{"formula": "Cs₃TaSe₄", "sg": "No. 121", "xc": "DFT-r2SCAN", "unit cell volume (16 atoms) [Å³]": 821.7}
{"formula": "YCuMo₂O₈", "sg": "No. 2", "xc": "DFT-PBEsol", "cell volume [Å³]": 149.5, "number of formula units Z": 1}
{"formula": "Ti₂Ag", "sg": "No. 10", "xc": "DFT-PBEsol", "volume of the unit cell [Å³]": 98.37, "number of formula units Z": 2, "volume per atom [Å³]": 16.40}
{"formula": "BeGa2SnO6", "sg": "Pnma", "xc": "DFT-HSE06", "unit-cell volume (40 atoms) [Å³]": 394.4}